Calculated properties

compound & symmetry & method & pressure coefficient of the band gap dE_g/dP [meV/GPa] & calculated V(dE_g/dV) [eV] & calculated rate of change of the minimum vertical gap with the natural logarithm of volume [eV] & bulk modulus [GPa] \\
\hline
SrTiTeO$_6$ & P312 & DFT-r2SCAN & 18.4 & -1.70 & -0.94 & 92.7 \\